First-principles data

AgCl₆OsTl in No. 5 by r2SCAN+rVV10 -> formation energy from the elements -0.77 eV per atom